G0W0's levels and their symmetry (from r2SCAN, with HSE06's spin-orbit coupling) run on laitakarite (Bi4Se3) (R-3m), start: r²SCAN finished: energy margin of the topological classification (G0W0) = 0.21 eV
G0W0@HSE06 with spin-orbit coupling run on chalcopyrite CdGeAs2, start: HSE06 finished: energy margin of the topological classification (G0W0) = 0.56 eV, E_inv (G0W0, negative for inverted bands) = 0.56 eV